Within r2SCAN, monoclinic Mo2NiMnO8 in C2/m (remark: another spin order may be lower) is found to have a magnetic moment of 7.00 μB/formula unit.
Within r2SCAN+rVV10, rhombohedral Bi2Ag3K3 in R-3m is found to have a magnetic moment of 0.00 μB/formula unit.
orthorhombic CoVScB6 in Pbam was studied in r2SCAN, where its magnetic moment equals 0.00 μB/formula unit.
hexagonal InMgY in P-62m was studied in PBE, where its magnetic moment equals 0.00 μB/formula unit.
Within r2SCAN+rVV10, tetragonal Bi4Zn3RhHf10Cs in P4mm is found to have a magnetic moment of 0.00 μB/formula unit.
Within PBEsol, monoclinic Sc7Y3O14 in Cm is found to have a magnetic moment of 0.00 μB/formula unit.
cubic perovskite strontium manganese trioxide was studied in PBEsol (remark: other calculations of this phase find no net moment), where its magnetic moment equals 3.0 μB/formula unit.
Within PBE, monoclinic PtCo2Fe in Cm (remark: another spin order may be lower) is found to have a magnetic moment of 6.43 μB/formula unit.
monoclinic In4Ni4LaNa in P2/m was studied in PBEsol, where its magnetic moment equals 0.00 μB/formula unit.
orthorhombic Bi3Mg4Na4Sb in Pmc21 was studied in r2SCAN+rVV10, where its magnetic moment equals 0.00 μB/formula unit.
CuOF in Pna21 was studied in PBEsol+SOC, where its magnetic moment equals 0.12 μB/formula unit.
monoclinic TlGaS2 in C2/c was studied in r2SCAN+rVV10, where its magnetic moment equals 0.00 μB/formula unit.
tetragonal lithium orthothiogermanate in I-42m was studied in r2SCAN, where its magnetic moment equals 0.00 μB/formula unit.
cubic caesium hexafluoroantimonate in Fm-3m was studied in HSE06, where its magnetic moment equals 0.00 μB/formula unit.
Within r2SCAN+rVV10, trigonal NbK2F6 in P-3m1 is found to have a magnetic moment of 0.00 μB/formula unit.
Within r2SCAN, hexagonal RhLi7 in P63/mmc is found to have a magnetic moment of 0.00 μB/formula unit.
full-Heusler InCo2Fe was studied in PBE, where its magnetic moment equals 5.12 μB/formula unit.
Within AM05, cubic AlNi2O4 in Fd-3m is found to have a magnetic moment of 3.00 μB/formula unit.
FeSnAl in I4mm was studied in PBEsol (remark: other calculations of this phase find no net moment), where its magnetic moment equals 1.00 μB/formula unit.
Within r2SCAN, orthorhombic Sn3InNaGe2 in P21212 is found to have a magnetic moment of 0.00 μB/formula unit.
Within r2SCAN, cubic Tc2TiSb in Fm-3m is found to have a magnetic moment of 0.00 μB/formula unit.
orthorhombic Re2WZrN6 in Ama2 was studied in r2SCAN, where its magnetic moment equals 0.00 μB/formula unit.
Rb2KCrF6 in Fm-3m was studied in PBE, where its magnetic moment equals 3.0 μB/formula unit.
Within r2SCAN, Ca2Rh2In in C2/c is found to have a magnetic moment of 0.00 μB/formula unit.
orthorhombic NbI2BrCl in Pmmm was studied in r2SCAN+rVV10, where its magnetic moment equals 0.00 μB/formula unit.
AlWReO8 in P3m1 was studied in r2SCAN, where its magnetic moment equals 0.00 μB/formula unit.
monoclinic Cu2Y6S in P21/c was studied in r2SCAN, where its magnetic moment equals 1.40 μB/formula unit.
Within r2SCAN, rhombohedral lanthanum yttriate in R3c is found to have a magnetic moment of 0.00 μB/formula unit.
cubic PdCu2Cr in Fm-3m was studied in PBEsol+SOC (remark: not the ground state), where its magnetic moment equals 3.95 μB/formula unit.
orthorhombic Pt3CoSc4 in Pmm2 was studied in vdW-DF-cx (remark: doubtful: the smearing may have much effect on the result), where its magnetic moment equals 0.00 μB/formula unit.
Within r2SCAN+rVV10, tetragonal Ni10MoCr in I4/mmm (remark: doubtful; another spin order may be lower) is found to have a magnetic moment of 7.02 μB/formula unit.
Within r2SCAN, orthorhombic Co3K2S4 in Fmmm is found to have a magnetic moment of 3.00 μB/formula unit.